DFT results

| Compound | Space group | System | Method | Remark | Result |
|---|---|---|---|---|---|
| Ni4Al | Imma | (001) surface, 5.9 Å film | PBEsol+DMFT | - | largest screened d-shell local moment in the paramagnetic phase 0.360 μ_B; maximum short-time (τ = 0) d-shell moment 1.014 μ_B; effective mass enhancement 2.180 |
| Co2 Pd8 Pt1 | C2/m | - | HSE | - | calculated bandgap energy 0.00 eV |
| Y2Pd4GaAl3 | P-4m2 | - | r²SCAN | - | bulk modulus B_0 116 GPa |
| buetschliite (K2Ca(CO3)2) | - | - | r2SCAN+D4 | - | enthalpy of formation -2.20 eV per atom |
| La1 S1 Se1 | Cm | - | PET-OMat-S (machine-learned potential) | - | S-wave velocity of the polycrystalline material 2.076 km s⁻¹; elastic Debye temperature θ_D 226.3 K |
| Ca3 Cu2 O6 Sr1 | Cm | - | r2SCAN and HSE06 | - | electronic contribution to the dielectric constant 4.18; vibrational part of the static dielectric constant 8.74; RI 2.04; birefringence 0.310; normal-incidence reflectivity from ε_∞ 0.118; clamped-ion polarisability 19.1 Å³ per formula unit |
| Cu1 F6 Pd1 Rb2 | I4/mmm | - | r²SCAN | - | shortest Cu–F distance 1.93 Å; shortest Pd–F distance 2.13 Å; shortest Rb–F distance 2.91 Å |
| Cs1 Pm1 Se4 Ti1 | P21/m | - | r2SCAN+rVV10 shifted to the HSE06 gap | 4f levels left out | calculated absorption onset relative to the band gap 0.13 eV; lowest photon energy with direct absorption coefficient α_dir ≥ 10 μm⁻¹ 2.89 eV; linear absorption coefficient (direct transitions, 589 nm) 0.00 per μm; photovoltaic efficiency limit of a 0.5 μm film from direct optical transitions 9.4 % |
| Li3 Nb4 O12 Zn1 | P1 | - | r²SCAN | - | electric field gradient V_zz at Zn 6.31 ×10²¹ V/m²; EFG asymmetry (Zn) 0.02; magnitude of the Zn quadrupole coupling constant 18.6 MHz; highest ν_NQR(Zn) 5.58 MHz |
| Bi6 Ca1 In3 Sr2 | C2/m | [001], [010] shear strain component = +1.5% | r²SCAN | without LO-TO splitting | ω_max(Γ) 151 cm^-1 |
| Mo1 Si6 Ta2 | C222 | - | r²SCAN | - | electron occupation of the 5d subshell per tantalum atom 4.5; mean energy of the filled tantalum 5d states measured from the Fermi level -3.22 eV; electron occupation of the 4d subshell per molybdenum atom 5.6; mean energy of the filled molybdenum 4d states measured from the Fermi level -3.19 eV; electron occupation of the 3p subshell per silicon atom 2.7; mean energy of the filled silicon 3p states measured from the Fermi level -4.80 eV |
| SrHfP2 | R-3m | - | GGA-PBEsol | - | elastic Debye temperature θ_D 346.9 K |
| TiNb3Co7Cu | R3m | - | HSE | - | average DOS within approximately ±0.4 eV of the Fermi level 0.651 states/eV per atom |
| silver thioarsenate | P-43n | - | HSE06 + spin-orbit coupling | - | σ/τ (undoped, 900 K) 0.0020 ×10¹⁸ per Ω m s |
| 3C-silicon carbide | F-43m | - | r²SCAN | signs depend on the cell's orientation | electronic part of the linear electro-optic coefficient r41 -0.89 pm/V |
| Ba1 O3 Sr2 | P-3m1 | - | GW (G0W0 from r2SCAN) | - | calculated direct band gap 4.84 eV; VBM quasiparticle weight Z 0.75; renormalisation factor Z at the conduction-band minimum 0.84; calculated E_gap with SO coupling 4.81 eV; calculated smallest direct gap including spin–orbit coupling (SOC) 4.81 eV |